Calculated properties

At the DFT-PBEsol level, Pb2Cd3STe4 (R3m, #160) (remark: without LO-TO splitting) shows a maximum zone-center phonon frequency (no LO-TO splitting) of 245 1/cm.
At the DFT-r2SCAN level, La2ZnPtO6 (R-3, #148) shows an elastic constant C11 of 264 GPa, an elastic constant C12 of 151 GPa, an elastic constant C13 of 124 GPa, an elastic constant C33 of 218 GPa, an elastic constant C44 of 61.7 GPa and an elastic constant C14 of -6.1 GPa.
At the r2SCAN+U level, CaTiV(PO4)3 (Cc, #9) shows a V atomic magnetic moment μ(V) of 1.51 μB.
According to r2SCAN+rVV10, the (100) facet of CuAlSe2 (P42/m, #84) (outermost layer a half layer of Cu, subsurface Se, from the bulk band edges) has a surface electron affinity χ of 3.28 eV.